First-principles data

Q: What does PBE0 give for magnesium metaborate (C2, no. 5)?
A: The computed least direct gap is 7.70 eV and the density is 2.67 g/cm³.

Q: What does DFT-HSE06 give for KYSn (Pnma, no. 62)?
A: The computed least direct gap is 1.22 eV.